## FeNi (No. 51)
r2SCAN meta-GGA results
total magnetic moment: 3.61 μB per formula unit

## BaMg2Te3 (No. 63)
r2SCAN meta-GGA results
total magnetic moment: 0.00 μB per formula unit

## AlCdGaGeP4 (No. 82)
r2SCAN meta-GGA results
total magnetic moment: 0.00 μB per formula unit

## Mn3O6Rb (No. 8)
r2SCAN meta-GGA results
total magnetic moment: 0.00 μB per formula unit

## Al6LuMn6 (No. 44)
r2SCAN meta-GGA results
total magnetic moment: 0.00 μB per formula unit

## Ba3Cl2Se3Sn (No. 193)
r2SCAN+rVV10 results
total magnetic moment: 0.00 μB per formula unit

## Mn3NiP2 (No. 26)
DFT (PBE) results
total magnetic moment: 0.00 μB per formula unit

## CuNi6O12 (I-4m2)
r2SCAN meta-GGA results
total magnetic moment: 1.00 μB per formula unit